Task: estimate the r2SCAN meta-GGA result for intermetallic Nb6Mo5Pd in No. 71 (remark: metallic, and in good metals electrons carry most of the heat).
Answer: B/G 2.54, vl 5.93 km/s, transverse speed of sound 3.01 km/s, mean sound velocity vm 3.38 km/s, characteristic Debye temperature Θ 394 K and minimum lattice thermal conductivity 1.0 W m⁻¹ K⁻¹

Task: estimate the r2SCAN meta-GGA result for intermetallic Ag4Au4Ga in No. 139 (remark: metallic, and in good metals electrons carry most of the heat).
Answer: B/G 5.25, vl 3.33 km/s, transverse speed of sound 1.30 km/s, mean sound velocity vm 1.47 km/s, characteristic Debye temperature Θ 170 K and minimum lattice thermal conductivity 0.50 W m⁻¹ K⁻¹

Q: What does r2SCAN meta-GGA give for intermetallic Hf2FeRu in No. 123 (remark: metallic, and in good metals electrons carry most of the heat)?
A: The B/G is 1.88, the vl is 4.86 km/s, the transverse speed of sound is 2.71 km/s, the mean sound velocity vm is 3.02 km/s, the characteristic Debye temperature Θ is 355 K and the minimum lattice thermal conductivity is 0.89 W m⁻¹ K⁻¹.

Task: estimate the r2SCAN meta-GGA result for Al5S8 (aluminum sulfide) in No. 216 (remark: metallic, and in good metals electrons carry most of the heat).
Answer: B/G 2.51, vl 6.39 km/s, transverse speed of sound 3.26 km/s, mean sound velocity vm 3.65 km/s, characteristic Debye temperature Θ 410 K and minimum lattice thermal conductivity 1.0 W m⁻¹ K⁻¹